crystal & symmetry & functional & result \\
\hline
cubic N₃OSc₄ & Pm3̄m, cubic & r²SCAN & unit-cell volume (Z = 1) 89.76 Å³; volume per atom 11.22 Å³ \\
monoclinic CsHTe & P2₁/m, monoclinic & r2SCAN+D3(BJ)-ATM & unit cell volume (6 atoms) 232.6 Å³ \\
hexagonal NaO₂Ta & P6₃/mmc, hexagonal & PBEsol & unit-cell volume 86.60 Å³; number of atoms in the cell 8 \\
cubic CoNiV₆ & Pm3̄, cubic & r²SCAN & unit-cell volume (8 atoms) 98.88 Å³ \\
rhombohedral Be₂MgTe₅Zn₂ & R3m, rhombohedral & r²SCAN & unit cell volume (hexagonal axes) 814.6 Å³; number of atoms in the cell 30 \\
monoclinic Mo₂NbSe₈V & P2/m, monoclinic & r²SCAN & cell volume V (12 atoms) 241.9 Å³; volume per atom 20.16 Å³ \\
tetragonal CaHf₂Ir₂ & I4/mmm, tetragonal & r²SCAN & unit cell volume 219.4 Å³; number of formula units Z 2 \\
tetragonal AgAlLiS₄Sc & I4̄, tetragonal & PBEsol & cell volume V 341.5 Å³; number of formula units Z 2 \\